Calculated properties

Tl₄HfTe₄ (#148)
functional: r²SCAN+rVV10
occupation n_5p per Te atom: 4.4
tellurium 5p band centre (filled states only, valence band top at zero): -2.24 eV

Hf₂GaC (#160)
functional: r²SCAN
occupation n_5d per Hf atom: 2.9
occupied Hf 5d band center relative to the Fermi level: -2.77 eV
occupation n_4s per Ga atom: 1.2
occupied Ga 4s band center relative to the Fermi level: -5.85 eV
occupation n_4p per Ga atom: 2.2
occupied Ga 4p band center relative to the Fermi level: -2.20 eV